At the LDA level, ordered Mg0.25Zn0.75Se0.25Te0.75 (space group #160) shows a V/N of 27.1 Å³ per atom.
At the r2SCAN level, VS2 (space group #166) shows an average spin moment per V atom including induced moments of 0.98 μ_B.
According to r2SCAN, MgRh6B5 (space group #12) has a first-neighbor distance r(B–B) of 1.79 Å, a nearest-neighbour bond length d(Rh–B) of 2.03 Å and a nearest-neighbour bond length d(Mg–B) of 2.57 Å.
At the Tersoff (force field) level, ordered Ge0.25Si0.75 (space group #115) (+1.5% shear strain between [100] and [001]) shows a ΔE vs. the undeformed cell of 1.002 meV/atom and a τ_shear of 1.049 GPa.